Al4SrO7 in C2/c, no. 15 was studied in r2SCAN, where its dE_g/dT at 300 K equals -1.07 meV/K, its zero-point renormalization of the band gap equals -750 meV, its E_g(300 K) − E_g(static lattice) equals -930 meV, its ΔE_g (0 K → 300 K) equals -180 meV and its directionally averaged high-frequency permittivity equals 2.70. Within r2SCAN, Co8Fe in I4/mmm, no. 139 is found to have an ε_1 at 633 nm of -9.3 and an ε_2 at 633 nm of 23. ZrCoNiAl in F-43m was studied in r2SCAN, where its saturation magnetic polarisation J_s equals 0.41 T and its spin polarization P at the Fermi energy equals 91 %. Sn4AuSe2S in P2/m, no. 10 was studied in r²SCAN+rVV10, where its formation energy equals -0.3 eV atom⁻¹. Within mBEEF, PbK2Cl6 in P-3m1, no. 164 (remark: doubtful) is found to have a hole conductivity effective mass (directional harmonic mean) of 1.852 mₑ. Within r²SCAN+rVV10, Ba2ZrSe2S2 in I4/mmm is found to have a sulfur 3p band centre (filled states only, valence band top at zero) of -2.53 eV. Within r²SCAN+rVV10 shifted to the HSE06 gap, IrAsCl2 in P3m1 is found to have a long-wavelength index of refraction of 2.55, an electronic contribution to the dielectric constant of 6.48, a real refractive index (589 nm) of 2.71, an optical anisotropy Δn in the long-wavelength limit of 0.147, a Δn at 589 nm of 0.217 and a constringence of 11. Within HSE06 + spin-orbit coupling, HgCdTeSe in R3m is found to have a conductivity-to-relaxation-time ratio (undoped, a direction, 300 K) of 0.088 ×10¹⁸ per Ω m s, a conductivity-to-relaxation-time ratio (undoped, a direction, 600 K) of 0.59 ×10¹⁸ per Ω m s, a conductivity-to-relaxation-time ratio (undoped, a direction, 900 K) of 1.4 ×10¹⁸ per Ω m s, an intrinsic c-axis conductivity normalised by the relaxation time τ at 300 K of 0.039 ×10¹⁸ per Ω m s, an intrinsic c-axis conductivity normalised by the relaxation time τ at 600 K of 0.32 ×10¹⁸ per Ω m s and an intrinsic c-axis conductivity normalised by the relaxation time τ at 900 K of 0.86 ×10¹⁸ per Ω m s.